First-principles data

DFT-PBEsol run on Hf4 Se3 Te1 [No. 9], ordered Cc structure with 50% unlike-atom pairs finished: energy relative to the ordered C2 structure = -4.182 meV atom⁻¹